1. YHfZr2N4 (space group R3m): Ziman's formula (on r2SCAN's electron-phonon coupling, with PBEsol's spin-orbit correction) temperature coefficient of the phonon-limited resistivity at 300 K 0.431 % per K